Calculated properties

SrCo2Al9 in P6/mmm by r²SCAN → wavelength (dip in reflectance) 410 nm, reflectance (dip in reflectance) 55 %
SrCa5Mg6 in Cmmm by r²SCAN → wavelength (dip in reflectance) 400 nm, reflectance (dip in reflectance) 53 %
BaMgPt2In in I-4m2 by r²SCAN → wavelength (dip in reflectance) 520 nm, reflectance (dip in reflectance) 40 %
Ta3MoGa2C2 in P3m1 by r²SCAN → wavelength (dip in reflectance) 570 nm, reflectance (dip in reflectance) 45 %
Ti6VTe2 in P-62m by r²SCAN → wavelength (dip in reflectance) 540 nm, reflectance (dip in reflectance) 50 %
LiAuAl in P63/mmc by r²SCAN → wavelength (dip in reflectance) 420 nm, reflectance (dip in reflectance) 58 %
HfRhPdSn in F-43m by r²SCAN → wavelength (dip in reflectance) 660 nm, reflectance (dip in reflectance) 37 %
HfCrB2 in Amm2 by r²SCAN → wavelength (dip in reflectance) 530 nm, reflectance (dip in reflectance) 47 %
Sc2MnSi3 in P63/mmc by r²SCAN → wavelength (dip in reflectance) 700 nm, reflectance (dip in reflectance) 44 %
LiYGa4 in P-6m2 by r²SCAN → wavelength (dip in reflectance) 480 nm, reflectance (dip in reflectance) 57 %
PaSiB in P-6m2 by r²SCAN → wavelength (dip in reflectance) 410 nm, reflectance (dip in reflectance) 41 %
HfZr2Pd5 in Pbam by r²SCAN → wavelength (dip in reflectance) 420 nm, reflectance (dip in reflectance) 42 %